First-principles data

When LaIr2SiAs (No. 107) is calculated with r2SCAN, the unit cell volume is 180.2 Å³, the number of formula units Z is 2 and the volume per atom is 18.02 Å³.
When Ca3ZnO4 (Imm2) is calculated with MACE-MPA-0 (machine-learned potential), the unit cell volume is 250.9 Å³ and the number of formula units Z is 2.
We ran SCAN on AgCd (No. 221) and found that its volume of the conventional unit cell is 36.94 Å³, its number of atoms in the cell is 2 and its volume per atom is 18.47 Å³.